Computed values

r2SCAN predicts that V4AuZnC2 (space group P-6m2) has a DOS at the Fermi level (SOC included) of 0.46 per eV per atom.

r2SCAN+U predicts that monoclinic SrCaMnGaO5 (space group C2) (at 300 K) has a frequency at 50% cumulative lattice thermal conductivity of 62 cm-1 and a frequency at 90% cumulative lattice thermal conductivity of 246 cm-1.

LDA predicts that YScSi (space group P4/nmm) has a formation enthalpy of -0.70 eV per atom.

SevenNet-l3i5 (machine-learned potential) predicts that hexagonal MoNi3 (space group P6_3/mmc) has a formation enthalpy of -0.09 eV per atom.

r2SCAN+rVV10 gives a LiNbO3(11-20) (R3c)/Ba2HfS4(101) (I4/mmm) junction a shortest interfacial contact distance of 1.99 Å.

PBEsol gives tetragonal CrFePt6 (space group P4/mmm) a magnetic moment per atom of 0.88 μB/atom.

PBEsol gives tetragonal Pb4CdS5 (space group I4/m) a cell volume per atom of 24.5 Å3/atom.

HSE06 predicts that Si_Al in triclinic K3AlAs2 (space group P-1) (site 2i at 0.17 0.11 0.51) has a (1+/0) CTL above the VBM of 1.12 eV and a (1+/0) CTL below the CBM of 0.03 eV.

r2SCAN gives tetragonal V5Cr4Co (space group P4/mmm) a Co local moment of -1.21 Bohr magnetons.

r2SCAN gives orthorhombic Nb2HfC3 (space group Immm) (on the lattice of Nb2TiC3) a mean distance to the closest neighbouring atom of 2.212 Å and an average distance from the Hf site to its 6 nearest neighbors of 2.226 Å.

r2SCAN predicts that tetragonal NbPd2Al3 (space group P4/mmm) has a small-sphere absorption in water over the 400–700 nm range of 17 μm²/μm³ and a small-sphere absorption in water over the 700–1350 nm range of 5.2 μm²/μm³.

r2SCAN predicts that orthorhombic MgZn10Ga2 (space group Fmmm) has a Zn 3d projected DOS at the Fermi level (states/eV per Zn atom) of 0.008, a Ga 4s projected DOS at the Fermi level (states/eV per Ga atom) of 0.099 and a Ga 4p projected DOS at the Fermi level (states/eV per Ga atom) of 0.24.

HSE06+BSE gives orthorhombic Li2O (dilithium oxide) (space group Pnma) a binding energy of the lowest Q = 0 exciton of 1.309 eV, an energy of the first bright exciton of 6.214 eV and a BSE refractive index at 589 nm of 1.815. As measured, Li2O (cubic, Fm-3m) has a refractive index of 1.644 (at 589 nm, 298 K).

r2SCAN+rVV10 predicts that a MoS2(0001) (P6_3/mmc)/BeAl2O4(100) (Pnma) junction has a W_sep of 0.596 J m⁻², a shortest interfacial contact distance of 2.45 Å and an interfacial dipole of -0.866 eV.

r2SCAN+U predicts that tetragonal CuMg30VO32 (space group P4/mmm) has a formation enthalpy of -2.94 eV per atom.

HSE06 predicts that He interstitial migration in 4H-carborundum (net charge 0) (remark: this method missed its lab check) has a migration energy barrier Em within the (0 0 1) plane of 2.14 eV.